Q: What does r²SCAN give for GaHo3S6 [Cmc21, #36] (remark: 4f levels left out)?
A: The calculated Eg (nonpolar reference) is 0.31 eV.